GGA-PBEsol predicts that rock-salt silver chloride (space group Fm-3m) has a volume of the conventional unit cell of 161.4 Å³ and a number of formula units Z of 4. r2SCAN+rVV10 gives tetragonal RbMnPS4 (space group I4/mcm) a cell volume V (28 atoms) of 842.8 Å³. MS-PBEl gives hexagonal Au3Sn2In (space group P-6m2) (remark: doubtful: it relaxed to a cell whose proportions differ from the given one's by over 8%) a unit cell volume (Z = 1) of 137.4 Å³. GGA-PBEsol predicts that Cd3S2Se (space group P3m1) has a cell volume of 310.8 Å³ and a number of formula units Z of 2. r²SCAN predicts that CoNiSi (space group C2/m) has a volume of the unit cell (12 atoms) of 127.2 Å³. r2SCAN+rVV10 predicts that rhombohedral Na2AgSb (space group R3m) has a volume of the conventional unit cell (hexagonal axes, 12 atoms) of 288.6 Å³ and a volume per atom of 24.05 Å³. r2SCAN+rVV10 gives tetragonal Y5CdTe4 (space group I4/m) a unit-cell volume (Z = 2) of 581.4 Å³. r2SCAN+rVV10 gives NaCdSb (space group Pnma) a unit cell volume (Z = 4) of 316.8 Å³.